Crystal; Symmetry; Method; Result; experiment
A15 elemental iron (Fe); -; PBEsol+DMFT; Sommerfeld coefficient γ 37.23 mJ/(mol K²); Fe (Im-3m): Sommerfeld coefficient 4.98 mJ/(mol K²) (low temperature, low-temperature heat capacity)
Pd6AuAs; C2/m; r²SCAN; "E_hull 50 meV per atom; cohesive energy (E_coh) 4.04 eV/atom; total density of states (TDOS) at E_F 0.53 per eV per atom; band-structure Sommerfeld coefficient γ_band 10.00 mJ/(mol K²); theoretical density 12.26 g/cm³; spin-orbit-corrected formation energy per atom -0.183 eV/atom"; -